compound & symmetry & case & method & remark & result & experiment \\
\hline
Al$_2$La$_4$S & C2/m, #12 & - & r2SCAN & - & 5d orbital population per La atom (occupied states) 2.1; mean energy of the filled lanthanum 5d states measured from the Fermi level -1.56 eV; 4f orbital population per La atom (occupied states) 0.1; mean energy of the filled lanthanum 4f states measured from the Fermi level -1.41 eV; 3p orbital population per Al atom (occupied states) 2.2; mean energy of the filled aluminum 3p states measured from the Fermi level -1.15 eV & - \\
NpYLi$_2$O$_6$ & R-3, #148 & - & r2SCAN+SOC & - & spin-orbit-induced spin splitting in the valence band 0.00 meV; VB spin-splitting coefficient α 0.00 eV Å; energy separation of the spin-split conduction bands 0.00 meV; spin-splitting parameter α of the conduction band 0.00 eV Å & - \\
SrSbS$_2$F & P-1, #2 & - & r2SCAN+rVV10 & - & E$_{hull}$ 0.0 meV/atom; cohesive energy per atom 4.36 eV atom⁻¹; theoretical density 4.32 g cm⁻³; E$_{form}$ (SOC) -1.996 eV atom⁻¹ & - \\
Ga$_3$La$_4$Ge & Pmm2, #25 & - & r2SCAN & - & magnetization M 0.2 Bohr magnetons per atom & - \\
TiTe & Pnma, #62 & - & r2SCAN+SOC & - & magnetocrystalline anisotropy energy per unit volume 0.31 MJ/m³; E$_{MAE}$ 0.088 meV per magnetic atom & - \\
KTlCaCl6 & P-31c & - & r2SCAN+rVV10 shifted to the HSE06 gap & - & lowest photon energy with direct absorption coefficient α$_{dir}$ ≥ 1 μm⁻¹ 3.92 eV; calculated excess of the optical onset over the energy gap 0.04 eV; lowest photon energy with direct absorption coefficient α$_{dir}$ ≥ 10 μm⁻¹ 4.08 eV; direct absorption coefficient at 589 nm 0.00 per μm; ideal PCE at 0.5 μm absorber thickness (direct transitions only) 0.1 % & - \\
Li2NpN2 & P-3m1 & - & r2SCAN & - & conduction-band density-of-states effective mass 4.0 mₑ; effective density of states in the conduction band at room temperature 2e+20 per cm³; separation between the lowest conduction band and the next one of the same spin 0.27 eV; hole eff. mass 6.5 mₑ; DOS effective mass m*$_{DOS}$ (holes) 7.9 mₑ; valence band effective density of states N$_v$ at room temperature 5.6e+20 per cm³ & - \\
Be$_{13}$Zr & Fm-3c, #226 & - & r2SCAN & - & bare intraband plasma frequency ħω_p 4.28 eV; lowest bulk plasmon energy 18.61 eV; solar absorptance of an opaque sample 46 %; luminous transmittance of a 10 nm thick film 24 %; mean interband ε″ (800–2500 nm) 26 & - \\
GaPt$_2$MgBa & I-4m2, #119 & - & r2SCAN & - & reflectivity (450 nm) 43 %; reflectivity (550 nm) 52 %; reflectivity (633 nm) 59 %; reflectivity (650 nm) 59 % & - \\
ZnNiY$_2$ & Amm2, #38 & - & r2SCAN, Reuss's bound at 300 K & - & r2SCAN-calculated K$_{Reuss}$ at room temperature 64.1 GPa & - \\
Th3P4-type La$_3$S$_4$ & - & - & r2SCAN+rVV10 & - & magnetization M 0.0 Bohr magnetons per atom & - \\
Mn3As2 & C2/m & - & r2SCAN & - & ħω_p 1.98 eV; root-mean-square Fermi velocity 2.96 ×10⁵ m/s; electrical resistivity times electron MFP 41.3 ×10⁻¹⁶ Ω m²; smallest principal plasma frequency 1.08 eV; maximum plasma energy ħω_p 2.81 eV; ρλ product along the best axis 21.8 ×10⁻¹⁶ Ω m² & - \\
IrYAs & P-62m, #189 & - & r2SCAN & - & real part of the dielectric function at 633 nm 6.4; imaginary relative permittivity (2nk) at 633 nm 17 & - \\
Mo2InC & P63/mmc & - & PBEsol & - & theoretical density 9.246 g cm⁻³; mean NN distance 2.315 Å; cell length a 3.089 Å; c-axis lattice parameter 13.86 Å; average nearest-neighbor distance at the 3-coordinate Mo site 2.105 Å & - \\
Cs$_5$SbS$_4$Br$_2$ & Amm2, #38 & - & HSE06 & - & calculated bandgap energy 3.6 eV & - \\
Zr$_2$LaF$_{11}$ & Ibam, #72 & - & r2SCAN shifted to the HSE06 gap & - & lowest photon energy with direct absorption coefficient α$_{dir}$ ≥ 1 μm⁻¹ 8.63 eV; calculated excess of the optical onset over the energy gap 0.32 eV; lowest photon energy with direct absorption coefficient α$_{dir}$ ≥ 10 μm⁻¹ 8.93 eV; direct absorption coefficient at 589 nm 0.00 per μm; ideal PCE at 0.5 μm absorber thickness (direct transitions only) 0.0 % & - \\
CrN$_2$H$_6$F$_3$ & C2/m, #12 & - & HSE06 & - & calculated min. direct gap 5.35 eV & - \\
Mo$_2$V & Cmcm, #63 & - & r2SCAN & - & V$_{zz}$ at the V nucleus -0.39 ×10²¹ V/m²; η of the EFG at V 0.92; V quadrupolar coupling magnitude 0.491 MHz; highest pure quadrupole resonance frequency of vanadium 0.096 MHz & - \\
In$_4$CuSr & Cmcm, #63 & - & r2SCAN & - & CIELAB lightness 88; CIELAB red-green coordinate a* 1; CIE 1976 b* coordinate 2; colour coordinate C* (CIELAB) 2 & - \\
La$_2$SbN & Pnma, #62 & - & r2SCAN+rVV10 & - & B/G 1.96; v$_l$ 3.44 km/s; transverse sound velocity 1.90 km/s; average speed of sound 2.11 km/s; Debye temperature 209 K; minimum lattice contribution to the thermal conductivity 0.44 W/m·K & - \\
SnZn$_2$Te$_4$ & P-42m, #111 & - & r2SCAN+SOC & The undoped crystal's own electrons and holes change the coefficient by 10 μV/K or more up to 10¹⁹ per cm³ at 300 K, up to 10²⁰ at 600 K and up to 10²⁰ at 900 K, and the second set's often at heavier doping and lower temperature too. Those values, of which some even have their sign reversed, hang on the gap, and on giving electrons and holes the same relaxation time. r2SCAN usually makes a gap too narrow. HSE06 gives these bands a gap of 0.19 eV & 300 K thermoelectric power (TEP) without doping -67 μV K⁻¹; 600 K thermoelectric power (TEP) without doping -61 μV K⁻¹; 900 K thermoelectric power (TEP) without doping -55 μV K⁻¹ & - \\
TiTa$_2$Si$_2$C$_5$ & P3m1, #156 & -3% (11-20) biaxial strain & r2SCAN+rVV10+SOC & - & density of states N(E) averaged over approximately E$_F$ ± 0.2 eV 0.235 states/eV per atom & - \\
1L-MoSSe (Se side down) supported on VTe$_2$ & - & - & r2SCAN+rVV10 with HSE06 band edges & this method failed a lab check: a barrier's change between two contacts, against spectra & φ$_{Bn}$ 1.20 eV; φ$_{Bp}$ 0.751 eV & - \\
B1 CeS & - & - & r2SCAN & - & calculated bandgap energy 0.0 eV & band gap = 0 eV (cubic, metallic, no gap) \\
Cr$_4$MgCuSe$_8$ & F-43m, #216 & T = 300 K & r2SCAN & - & frequency ω at which the normalized cumulative κ$_L$ of 100 nm grains reaches 50% 54 cm⁻¹; frequency ω at which the normalized cumulative κ$_L$ of 100 nm grains reaches 90% 117 cm⁻¹ & - \\
Pd$_6$Ca$_2$P & C2/m, #12 & - & r2SCAN & - & interband ε$_2$ at 3 eV 11; interband ε$_2$ at 5 eV 5.2 & - \\
UCu2Si2 & P4/nmm & - & PET-OMat-S (machine-learned potential) & - & arithmetic mean of the Voigt and Reuss shear moduli 53.92 GPa; Young's modulus (Voigt–Reuss–Hill average) 140.7 GPa; elastic tensor component C$_{11}$ 180.9 GPa; elastic tensor component C$_{12}$ 81.03 GPa; elastic tensor component C$_{13}$ 97.45 GPa; elastic tensor component C$_{33}$ 168.8 GPa & - \\
trigonal Mg$_3$Sb$_2$ & - & - & r2SCAN+rVV10 & - & theoretical density 4.05 g cm⁻³; formation energy ΔE$_{cp}$ relative to the most competing phases 7 meV/atom; cohesive energy per atom 2.69 eV atom⁻¹ & density = 3.99 g/cm³ (hexagonal, 298 K) \\
tetragonal WSi2 & I4/mmm & (110) surface & r2SCAN & - & surface energy γ 2.4 J/m2 & - \\
hexagonal Mn3Ge & P63/mmc & -1.5% uniaxial strain along [0001] & r2SCAN & - & cell length a 5.466 Å; c-axis lattice parameter 4.317 Å; theoretical density 7.059 g cm⁻³; mean NN distance 2.662 Å; shortest center-to-vertex distance in the Mn coordination polyhedron 2.662 Å; first-shell Mn bond distance (max.) 2.769 Å & unstrained Mn3Ge (D0_19, P63/mmc): a = 5.347 Å (composition Mn3.4Ge) \\
NpTlBr$_6$ & R-3, #148 & - & r2SCAN+rVV10 & - & ab-plane hole mass 1.6 mₑ; hole effective mass along the c axis 1.6 mₑ & - \\
InBiS$_2$ & R-3m, #166 & - & HSE06 & - & calculated SOC-corrected band gap 0.00 eV & - \\